First-principles data

| Compound | Symmetry | Method | Remark | Result |
|---|---|---|---|---|
| MgPb$_{3}$Se$_{4}$ | Pm$\bar{3}$m, no. 221 | PET-OMat-S (machine-learned potential) | - | volume of the conventional unit cell 225.9 Å³; number of formula units Z 1 |
| Sr$_{2}$ZrPdO$_{6}$ | Fm$\bar{3}$m, no. 225 | PET-OMat-S (machine-learned potential) | - | volume of the conventional unit cell 533.7 Å³; number of atoms in the cell 40; volume per atom 13.34 Å³ |
| Cd$_{4}$Zr$_{3}$ScBi$_{4}$ | I$\bar{4}$2m, no. 121 | MACE-MPA-0 (machine-learned potential) | - | volume of the conventional unit cell (Z = 2) 614.1 Å³ |
| CrV$_{3}$AsSe$_{3}$ | P3m1, no. 156 | r²SCAN | - | volume of the conventional unit cell (8 atoms) 144.2 Å³; volume per atom 18.02 Å³ |
| ordered Cd$_{1.5}$Mg$_{0.5}$CuO$_{3}$ | P31m, no. 157 | r²SCAN | - | volume of the conventional unit cell 166.1 Å³; number of atoms in the cell 12 |
| Co2Ge3Sn | Aem2 | PBEsol | - | volume of the conventional unit cell (24 atoms) 363.7 Å³ |
| CuAuSn | I4/mmm, no. 139 | r2SCAN+SOC | - | volume of the conventional unit cell (12 atoms) 215.7 Å³; volume per atom 17.97 Å³ |
| Sc2Pd2Pb | P4/mbm | WC | - | volume of the conventional unit cell 190.9 Å³; number of formula units Z 2 |
| wolframite indium orthoniobate | - | r²SCAN | - | volume of the conventional unit cell 145.1 Å³; number of atoms in the cell 12 |
| Mg$_{3}$Sc$_{4}$Al | P4/mmm, no. 123 | mBEEF | - | volume of the conventional unit cell (Z = 1) 177.1 Å³ |
| caesium azide (CsN$_{3}$) | C2/m, no. 12 | r²SCAN | - | volume of the conventional unit cell (8 atoms) 170.6 Å³ |
| FeB-type titanium monosilicide | - | optB86b-vdW | - | volume of the conventional unit cell (8 atoms) 118.1 Å³ |
| Ca5Nb4O15 | P-3m1 | r2SCAN+rVV10 | - | volume of the conventional unit cell 301.2 Å³; number of formula units Z 1 |
| CaNi | P6$_{3}$/mmc, no. 194 | HSE03 | - | volume of the conventional unit cell (4 atoms) 87.81 Å³ |
| RhPtP | F$\bar{4}$3m, no. 216 | r²SCAN | - | volume of the conventional unit cell (12 atoms) 175.4 Å³ |
| W$_{5}$Mn$_{2}$B$_{6}$ | Amm2, no. 38 | r²SCAN | - | volume of the conventional unit cell 268.6 Å³; number of formula units Z 2; volume per atom 10.33 Å³ |
| Cs2TlAgBr6 | Fm-3m | BEEF-vdW | - | volume of the conventional unit cell (Z = 4) 1508 Å³ |
| Y$_{2}$ZrN$_{2}$S$_{2}$ | P2$_{1}$/m, no. 11 | r2SCAN+rVV10 | - | volume of the conventional unit cell (Z = 2) 254.7 Å³ |
| barium zirconium borate (BaZr(BO$_{3}$)$_{2}$) | R$\bar{3}$m, no. 166 | r2SCANh | - | volume of the conventional unit cell (hexagonal axes, 30 atoms) 391.5 Å³ |
| Ag$_{2}$PdSn | Pmmn, no. 59 | PET-OMat-S (machine-learned potential) | - | volume of the conventional unit cell 145.7 Å³; number of atoms in the cell 8 |
| LuAgF$_{4}$ | P4/nbm, no. 125 | r²SCAN | - | volume of the conventional unit cell (12 atoms) 166.7 Å³; volume per atom 13.89 Å³ |
| Sn$_{6}$O | P$\bar{3}$1m, no. 162 | GFN1-xTB (tight binding) | - | volume of the conventional unit cell 126.5 Å³; number of formula units Z 1 |
| BeCN$_{2}$ | Cmm2, no. 35 | r²SCAN | - | volume of the conventional unit cell (Z = 2) 78.00 Å³; volume per atom 9.750 Å³ |
| olivine-type lithium manganese arsenate | - | PBE | not the ground state | volume of the conventional unit cell (Z = 4) 335.2 Å³ |
| Ba$_{4}$N$_{2}$FI | R$\bar{3}$m, no. 166 | r2SCAN+SOC | - | volume of the conventional unit cell (hexagonal axes, Z = 3) 653.0 Å³ |
| CaSnSe$_{2}$ | P4/mmm, no. 123 | LDA | - | volume of the conventional unit cell 100.4 Å³; number of atoms in the cell 4 |
| LuTaO4 | P-4m2 | r²SCAN | - | volume of the conventional unit cell 66.78 Å³; number of formula units Z 1 |
| Y$_{3}$Mg$_{4}$Ga$_{4}$ | Immm, no. 71 | PBE | - | volume of the conventional unit cell 485.8 Å³; number of atoms in the cell 22 |
| Ca4HgTe4S | Immm | HSE06 | - | volume of the conventional unit cell (Z = 2) 603.6 Å³; volume per atom 30.18 Å³ |
| Rb2CdPb | Cmcm | r²SCAN | - | volume of the conventional unit cell 689.4 Å³; number of atoms in the cell 16 |
| HfTi$_{3}$O$_{8}$ | Cmmm, no. 65 | GFN1-xTB (tight binding) | - | volume of the conventional unit cell 232.4 Å³; number of formula units Z 2 |
| dicopper selenide (Cu$_{2}$Se) | Pn$\bar{3}$m, no. 224 | PBEsol | - | volume of the conventional unit cell (Z = 2) 136.0 Å³ |